DFT results

1. Sc5Au4In (space group P4/mmm): r2SCAN mean atoms-in-molecules (AIM) basin volume for Sc 11.4 Å^3, mean atoms-in-molecules (AIM) basin volume for Au 28.1 Å^3, mean atoms-in-molecules (AIM) basin volume for In 30.6 Å^3
2. monoclinic Rb8O5 (space group #12): r2SCAN+rVV10 mean atoms-in-molecules (AIM) basin volume for Rb 30.0 Å^3, mean atoms-in-molecules (AIM) basin volume for O 22.0 Å^3
3. monoclinic Li2AgPaS4 (space group #10): r2SCAN mean atoms-in-molecules (AIM) basin volume for Li 3.9 Å^3, mean atoms-in-molecules (AIM) basin volume for Ag 18.1 Å^3, mean atoms-in-molecules (AIM) basin volume for Pa 18.5 Å^3, mean atoms-in-molecules (AIM) basin volume for S 28.3 Å^3
4. monoclinic KCu(HSeO3)2Br (space group #13): r2SCAN+U mean atoms-in-molecules (AIM) basin volume for K 20.0 Å^3, mean atoms-in-molecules (AIM) basin volume for Cu 10.3 Å^3, mean atoms-in-molecules (AIM) basin volume for H 1.5 Å^3, mean atoms-in-molecules (AIM) basin volume for Se 15.4 Å^3, mean atoms-in-molecules (AIM) basin volume for Br 37.2 Å^3, mean atoms-in-molecules (AIM) basin volume for O 15.5 Å^3